Calculated properties

HfNbMn [I4mm]; r2SCAN; cell volume (6 atoms) 99.06 Å³; volume per atom 16.51 Å³
CsScPBr [R3m]; MACE-MPA-0 (machine-learned potential); cell volume (hexagonal axes) 370.4 Å³; number of formula units Z 3
Pt₅Cu [P6̄2m]; EAM (force field); cell volume (Z = 1) 86.61 Å³; volume per atom 14.43 Å³
TaWAs2 [Pmm2]; optB88-vdW; cell volume 68.87 Å³; number of atoms in the cell 4